Computed values

At the GGA-PBE level, NbNiAs (space group Pnma) shows a density of 8.72 g/cm³, an energy above competing phases of -33 meV/atom, a cohesive energy of 5.45 eV/atom and a states at Fermi level of 0.19 per eV per atom.
According to r²SCAN, LaLu5Rh4 (space group P4/mmm) has a density of 11.05 g/cm³, an energy above competing phases of 37 meV/atom, a cohesive energy of 5.54 eV/atom and a states at Fermi level of 0.56 per eV per atom.
According to r²SCAN, Cs3CuO3 (space group C2/m) has a density of 4.87 g/cm³, an energy above competing phases of 40 meV/atom and a cohesive energy of 3.19 eV/atom.
According to r²SCAN, LiAlSnF6 (space group R3m) has a density of 3.85 g/cm³, an energy above competing phases of 58 meV/atom and a cohesive energy of 4.70 eV/atom.
At the r²SCAN level, Ti4N5 (space group C2/m) shows a density of 4.67 g/cm³, a cohesive energy of 6.48 eV/atom and a states at Fermi level of 0.21 per eV per atom.
According to r²SCAN, Os2PtB (space group P-3m1) has a density of 19.36 g/cm³, an energy above competing phases of 118 meV/atom, a cohesive energy of 7.08 eV/atom and a states at Fermi level of 0.50 per eV per atom.
According to r²SCAN, YRuSi2 (space group P2_1/m) has a density of 5.79 g/cm³, an energy above competing phases of -2 meV/atom, a cohesive energy of 5.84 eV/atom and a states at Fermi level of 0.37 per eV per atom.
At the r²SCAN level, MgPt4Cd2Zn (space group P4/mmm) shows a density of 14.35 g/cm³, an energy above competing phases of -3 meV/atom, a cohesive energy of 4.10 eV/atom and a states at Fermi level of 0.24 per eV per atom.
According to r²SCAN, PtIn2 (space group Fm-3m) has a density of 10.74 g/cm³, an energy above competing phases of -55 meV/atom and a states at Fermi level of 0.37 per eV per atom. As measured, it has a density of 10.94 g/cm³ (damiaoite).
According to r²SCAN, aragonite-type strontium carbonate has a density of 3.80 g/cm³, an energy above competing phases of -455 meV/atom and a cohesive energy of 6.05 eV/atom. As measured, it has a density of 3.73 g/cm³ (strontianite).
At the r²SCAN level, Th4C3N (space group Pm-3m) shows a density of 10.75 g/cm³, a cohesive energy of 7.19 eV/atom and a states at Fermi level of 0.39 per eV per atom.
At the r²SCAN level, CaMg4Sn2Ge (space group P4/mmm) shows a density of 3.74 g/cm³, an energy above competing phases of 55 meV/atom, a cohesive energy of 2.79 eV/atom and a states at Fermi level of 0.21 per eV per atom.
According to r²SCAN, IrB (space group Cmcm) has a density of 16.32 g/cm³, a cohesive energy of 6.75 eV/atom and a states at Fermi level of 0.177 per eV per atom.
According to r²SCAN+rVV10, elpasolite cesium lithium lanthanum bromide has a density of 4.22 g/cm³, an energy above competing phases of 14 meV/atom and a cohesive energy of 3.74 eV/atom. Experimentally, Cs2LiLaBr6 (elpasolite, Fm-3m) has a density of 4.2 g/cm³ (single crystal, Ce-doped).
At the r²SCAN level, LiMn3O6 (space group Cm) shows a density of 4.68 g/cm³ and a cohesive energy of 4.93 eV/atom.
According to r²SCAN, Sr2ZrReO6 (space group P2_1/c) has a density of 6.88 g/cm³ and a cohesive energy of 6.34 eV/atom.
At the r²SCAN level, RhIrGa2 (space group Fm-3m) shows a density of 13.15 g/cm³, an energy above competing phases of -2 meV/atom, a cohesive energy of 5.13 eV/atom and a states at Fermi level of 0.39 per eV per atom.
At the r²SCAN+rVV10 level, AgCoP2Se6 (space group P2/c) shows a density of 5.24 g/cm³, an energy above competing phases of -9 meV/atom and a cohesive energy of 3.37 eV/atom.
At the r²SCAN+U level, CoF3 (space group P1) shows a density of 3.27 g/cm³ and an energy above competing phases of 20 meV/atom. When CoF3 (phase not stated) is measured, the density is 3.88 g/cm³ (hexagonal crystals).
According to r²SCAN+rVV10, TiMoO2(PO4)2 (space group C2/c) has a density of 3.84 g/cm³, an energy above competing phases of 15 meV/atom and a cohesive energy of 5.85 eV/atom.
According to r²SCAN+rVV10, Sc2BeB2C (space group Pmm2) has a density of 3.61 g/cm³, a cohesive energy of 6.14 eV/atom and a states at Fermi level of 0.328 per eV per atom.
According to r²SCAN, Hf4ZnC2N (space group R-3m) has a density of 12.18 g/cm³, an energy above competing phases of 24 meV/atom, a cohesive energy of 6.98 eV/atom and a states at Fermi level of 0.23 per eV per atom.
According to r²SCAN+U+rVV10, V2MoCl7 (space group C2/m) has a density of 3.28 g/cm³ and an energy above competing phases of 80 meV/atom.
According to r²SCAN, Hf2Zr3Sb4 (space group P63/mcm) has a density of 9.37 g/cm³, a cohesive energy of 5.12 eV/atom and a states at Fermi level of 0.64 per eV per atom.